Calculated properties

At the DFT (PBEsol) level, 3R-silver gallate shows a conventional cell volume (hexagonal axes) of 143.2 Å³ and a number of atoms in the cell of 12.

According to MACE-MPA-0 (machine-learned potential), MgAlNO in Pmc21 has a unit cell volume of 90.75 Å³, a number of formula units Z of 2 and a volume per atom of 11.34 Å³.

At the DFT (PBEsol) level, Hf₅ZrC₂P₂ in Amm2 shows a volume of the unit cell of 312.5 Å³ and a number of formula units Z of 2.

At the vdW-DF2 level, the gallium aluminum telluride Ga₇AlTe₈ in P3m1 shows a cell volume of 560.8 Å³ and a number of formula units Z of 1.

At the DFT (r2SCAN) level, intermetallic BaAu₃Bi₃ in P6₃/m shows a cell volume V of 401.5 Å³ and a number of formula units Z of 2.

According to HSEsol, Rb₁₆K₇CrRh₈Cl₄₈ in P1 has a volume of the conventional unit cell (Z = 1) of 2518 Å³.

At the r²SCAN+rVV10 level, intermetallic MgMn₄Ni₅ in Cmmm shows a unit-cell volume of 242.4 Å³, a number of formula units Z of 2 and a volume per atom of 12.12 Å³.

According to DFT (PBEsol), the lithium calcium phosphide LiCaP in P6̄2m has a volume of the conventional unit cell (Z = 3) of 169.8 Å³ and a volume per atom of 18.87 Å³.

At the DFT (PBEsol) level, the iridium ruthenium oxide Ir₃RuO₈ in R3̄ shows a cell volume V (hexagonal axes) of 344.8 Å³ and a number of atoms in the cell of 36.

According to DFT (r2SCAN), the strontium silver chloride SrAg₂Cl₄ in I422 has a volume of the unit cell (Z = 2) of 345.5 Å³.

According to DFT (r2SCAN), VB2 in R-3m has a unit-cell volume (hexagonal axes, Z = 6) of 149.0 Å³ and a volume per atom of 8.280 Å³.

According to PET-OMat-S (machine-learned potential), Ti2Ni2Pd in C2/m has a volume of the conventional unit cell of 137.4 Å³ and a number of atoms in the cell of 10.

According to PET-OMat-S (machine-learned potential), AgInGa₄S₄Se₄ in P4̄2m has a unit cell volume of 350.3 Å³ and a number of formula units Z of 1.

At the hybrid DFT (HSE06) level, the ruthenium boride Ru₂B in Pnnm shows a conventional cell volume of 69.30 Å³, a number of formula units Z of 2 and a volume per atom of 11.55 Å³.

According to DFT (r2SCAN), AsP3 in R3 has a unit-cell volume (hexagonal axes) of 248.8 Å³, a number of formula units Z of 3 and a volume per atom of 20.73 Å³.

At the PET-MAD-S 1.6 (machine-learned potential) level, rhombohedral elemental bismuth in R3̄m shows a unit-cell volume (hexagonal axes, 6 atoms) of 220.7 Å³ and a volume per atom of 36.78 Å³.

According to SevenNet-0 (machine-learned potential), ordered Hg₀.₂Mg₀.₄Zn₀.₄S₀.₂Te₀.₈ in P1 has a unit cell volume (20 atoms) of 608.6 Å³ and a volume per atom of 30.43 Å³.

According to DFT (PBE), intermetallic HfW₂Be₃ in P6/mmm has a unit cell volume of 85.32 Å³, a number of atoms in the cell of 6 and a volume per atom of 14.22 Å³.

At the DFT (PBE) level, intermetallic UAu₂Cd₂ in I4/mmm shows a unit cell volume (Z = 2) of 229.5 Å³ and a volume per atom of 22.95 Å³.

According to DFT (r2SCAN), the iron palladium platinum telluride Fe₂PdPtTe₈ in C2/m (remark: doubtful: the run may have ended in a false, metastable or unconverged electronic or spin state) has a unit cell volume (Z = 2) of 602.4 Å³ and a volume per atom of 25.10 Å³.

At the DFT-LDA level, stishovite (silicon(IV) oxide) shows a unit cell volume (6 atoms) of 46.14 Å³.

At the DFT (PBE) level, the titanium niobium aluminum carbide Ti₃Nb₃Al₂C₄ in P3m1 shows a unit cell volume of 157.7 Å³, a number of atoms in the cell of 12 and a volume per atom of 13.14 Å³.

According to DFT (PBEsol), the strontium gold telluride SrAu₂Te₂ in I4/mmm has a volume of the unit cell of 258.8 Å³ and a number of atoms in the cell of 10.

According to DFT (PBEsol), HfZr2Si3O12 in P2 has a conventional cell volume of 281.5 Å³ and a number of formula units Z of 1.

According to r²SCAN+U, Li₃Mn₂(CO₃)₃F in Cc has a unit cell volume of 720.7 Å³ and a number of atoms in the cell of 72.

According to HSEsol, TiMoSi₃C₅ in P3m1 has a volume of the unit cell (10 atoms) of 111.5 Å³ and a volume per atom of 11.15 Å³.

At the r²SCAN+D3(BJ)-ATM level, the scandium indium aluminum nitride Sc₄In₂AlN₇ in R3m shows a unit cell volume (hexagonal axes, 42 atoms) of 471.1 Å³.

At the DFT (PBEsol) level, ordered InP₀.₅As₀.₅ in Pmn2₁ shows a volume of the unit cell of 213.7 Å³ and a number of atoms in the cell of 8.

According to DFT (r2SCAN), La2Pd4Al3Si in P-4m2 has a unit cell volume of 193.7 Å³ and a number of formula units Z of 1.

At the DFT (r2SCAN) level, Li8SrAg in R-3m shows a volume of the conventional unit cell (hexagonal axes, Z = 3) of 691.2 Å³.

According to r²SCAN+U, cobalt orthogermanate in R3̄m has a cell volume (hexagonal axes, Z = 6) of 434.3 Å³.

According to DFT (PBEsol), the cadmium lead telluride Cd₄PbTe₅ in R3̄m has a unit cell volume (hexagonal axes, Z = 3) of 843.7 Å³ and a volume per atom of 28.12 Å³.